Computed values

At the DFT-r2SCAN level, Co2IrSb6 (P-31m) shows a 11 component of the elastic stiffness tensor in Voigt notation of 186 GPa, a 12 component of the elastic stiffness tensor in Voigt notation of 69.4 GPa, a 13 component of the elastic stiffness tensor in Voigt notation of 78.5 GPa, a 33 component of the elastic stiffness tensor in Voigt notation of 130 GPa, a 44 component of the elastic stiffness tensor in Voigt notation of 78.0 GPa and a 15 component of the elastic stiffness tensor in Voigt notation of 7.1 GPa.
At the DFT-r2SCAN level, Ga2Sc2Zn (#12) shows a 11 component of the elastic stiffness tensor in Voigt notation of 158 GPa, a 12 component of the elastic stiffness tensor in Voigt notation of 59.5 GPa, a 13 component of the elastic stiffness tensor in Voigt notation of 45.3 GPa, a 22 component of the elastic stiffness tensor in Voigt notation of 160 GPa, a 23 component of the elastic stiffness tensor in Voigt notation of 56.9 GPa and a 33 component of the elastic stiffness tensor in Voigt notation of 160 GPa.
According to DFT-r2SCAN, Ca3O6Sb (#148) has a 15 component of the elastic stiffness tensor in Voigt notation of 0.6 GPa.
At the r2SCAN+rVV10 level, CuSe3Te (#2) shows a 44 component of the elastic stiffness tensor in Voigt notation of 13.3 GPa, a 55 component of the elastic stiffness tensor in Voigt notation of 11.5 GPa, a 66 component of the elastic stiffness tensor in Voigt notation of 16.2 GPa, a 14 component of the elastic stiffness tensor in Voigt notation of 10.0 GPa, a 15 component of the elastic stiffness tensor in Voigt notation of 1.0 GPa and a 16 component of the elastic stiffness tensor in Voigt notation of 0.3 GPa.
According to DFT-r2SCAN, Nb5Ta4Ti2 (#2) has a 24 component of the elastic stiffness tensor in Voigt notation of -6.3 GPa, a 25 component of the elastic stiffness tensor in Voigt notation of 10.2 GPa, a 26 component of the elastic stiffness tensor in Voigt notation of 10.0 GPa, a 34 component of the elastic stiffness tensor in Voigt notation of 5.3 GPa, a 35 component of the elastic stiffness tensor in Voigt notation of -6.1 GPa and a 36 component of the elastic stiffness tensor in Voigt notation of -5.3 GPa.
At the r2SCAN+rVV10 level, CrSSe (#186) shows a 11 component of the elastic stiffness tensor in Voigt notation of 139 GPa, a 12 component of the elastic stiffness tensor in Voigt notation of 37.5 GPa, a 13 component of the elastic stiffness tensor in Voigt notation of 13.1 GPa, a 33 component of the elastic stiffness tensor in Voigt notation of 37.0 GPa and a 44 component of the elastic stiffness tensor in Voigt notation of 9.3 GPa.
At the DFT-r2SCAN level, V6GeSb (Pm-3) shows a 11 component of the elastic stiffness tensor in Voigt notation of 332 GPa, a 12 component of the elastic stiffness tensor in Voigt notation of 122 GPa and a 44 component of the elastic stiffness tensor in Voigt notation of 64.8 GPa.
According to DFT-r2SCAN, Mn13Fe3 (Amm2) has a 11 component of the elastic stiffness tensor in Voigt notation of 126 GPa, a 12 component of the elastic stiffness tensor in Voigt notation of 73.1 GPa, a 13 component of the elastic stiffness tensor in Voigt notation of 77.5 GPa, a 22 component of the elastic stiffness tensor in Voigt notation of 169 GPa, a 23 component of the elastic stiffness tensor in Voigt notation of 16.3 GPa and a 33 component of the elastic stiffness tensor in Voigt notation of 169 GPa.
According to r2SCAN+U, CrMnO8P2 (#11) has a 11 component of the elastic stiffness tensor in Voigt notation of 152 GPa, a 12 component of the elastic stiffness tensor in Voigt notation of 25.2 GPa, a 13 component of the elastic stiffness tensor in Voigt notation of 51.2 GPa, a 22 component of the elastic stiffness tensor in Voigt notation of 180 GPa, a 23 component of the elastic stiffness tensor in Voigt notation of 6.4 GPa and a 33 component of the elastic stiffness tensor in Voigt notation of 177 GPa.
At the r2SCAN+U level, NbO4Ti (#65) shows a 11 component of the elastic stiffness tensor in Voigt notation of 531 GPa, a 12 component of the elastic stiffness tensor in Voigt notation of 34.5 GPa, a 13 component of the elastic stiffness tensor in Voigt notation of 148 GPa, a 22 component of the elastic stiffness tensor in Voigt notation of 381 GPa, a 23 component of the elastic stiffness tensor in Voigt notation of 118 GPa and a 33 component of the elastic stiffness tensor in Voigt notation of 353 GPa.
According to DFT-r2SCAN, HfZrB4 (Pmmm) has a 11 component of the elastic stiffness tensor in Voigt notation of 600 GPa, a 12 component of the elastic stiffness tensor in Voigt notation of 123 GPa, a 13 component of the elastic stiffness tensor in Voigt notation of 59.2 GPa, a 22 component of the elastic stiffness tensor in Voigt notation of 451 GPa, a 23 component of the elastic stiffness tensor in Voigt notation of 123 GPa and a 33 component of the elastic stiffness tensor in Voigt notation of 599 GPa.
According to r2SCAN+U, C6Ca3Fe2MgO18 (#2) has a 24 component of the elastic stiffness tensor in Voigt notation of 18.4 GPa, a 25 component of the elastic stiffness tensor in Voigt notation of 11.5 GPa, a 26 component of the elastic stiffness tensor in Voigt notation of 4.5 GPa, a 34 component of the elastic stiffness tensor in Voigt notation of -0.4 GPa, a 35 component of the elastic stiffness tensor in Voigt notation of 1.4 GPa and a 36 component of the elastic stiffness tensor in Voigt notation of -0.6 GPa.